## LiAlSe2 (I-42d)
SevenNet-0 (machine-learned potential) results
cell volume V (Z = 4): 383.6 Å³
volume per atom: 23.98 Å³

## Na2CdO2 (P21/c, monoclinic)
r²SCAN results
cell volume V: 300.0 Å³
number of atoms in the cell: 20
volume per atom: 15.00 Å³

## K2MnO3 (Cmcm)
r2SCAN+rVV10 results
cell volume V: 387.8 Å³
number of atoms in the cell: 24

## MgPt2Al4 (R-3m, rhombohedral)
GGA-PBEsol results
cell volume V (hexagonal axes): 334.3 Å³
number of atoms in the cell: 21